| Compound | Symmetry | System | Method | Result |
|---|---|---|---|---|
| Ti$_3$PdSe$_6$ | R$\bar{3}$, rhombohedral | - | r2SCAN | compression modulus 60 GPa |
| CaCsPS$_4$ | P2$_1$/m, monoclinic | - | r2SCAN+rVV10 | E$_{form}$ -1.37 eV per atom |
| Zn$_2$Cu$_9$Ca | I4$_1$/amd, tetragonal | - | r2SCAN | average Bader charge of Ca 1.44 e; average Bader charge of Cu -0.18 e; average Bader charge of Zn 0.09 e |
| zircon-type HfSiO$_4$ | - | diffusion of interstitial indium, charge state +1 | r2SCAN | migration barrier along [0 0 1] 0.17 eV; E$_m$ (3D, upper bound) 1.64 eV |
| MgB$_4$ | Pnma, orthorhombic | temperature: 900, bands: hse06, carriers: electrons, doping: 19 | AMSET without the carriers' screening of phonons (r2SCAN's bands fitted to HSE06's, with spin-orbit coupling) | AMSET-predicted Seebeck coefficient α at 900 K for 10¹⁹ cm⁻³ electron doping -460 uV/K; maximum n-type power factor at 900 K (AMSET) 33.2 μW/(cm K²); AMSET-calculated best-axis power factor (PF) at 900 K, maximized over electron concentration 73.0 μW/(cm K²); n-type power factor anisotropy at 900 K (AMSET, best-axis peak over worst-axis value at the same doping) 8.2; ZT at optimal n-type doping (T = 900 K, assumed κ$_L$) 1.48 |
| InGaZnO$_4$(11$\bar{2}$0) grown on trigonal SiO$_2$(10$\bar{1}$0) | - | - | r2SCAN+rVV10 with HSE06 band edges | E$_v$(film) - E$_v$(substrate) 0.94 eV; E$_c$(film) - E$_c$(substrate) -3.94 eV |
| ZB InP | - | selenium substitutional on phosphorus adjacent to a magnesium substitutional on indium (SeP–MgIn) | r2SCAN | E$_b$ (positive if bound) for Mg$_\text{In}^{-}$ + Se$_\text{P}^{+}$ ⇌ (Mg$_\text{In}$-Se$_\text{P}$)$^{0}$ 0.53 eV |
| In$_2$ScYN$_4$ | I$\bar{4}$m2, tetragonal | - | r2SCAN | E$_{form}$ -0.99 eV per atom |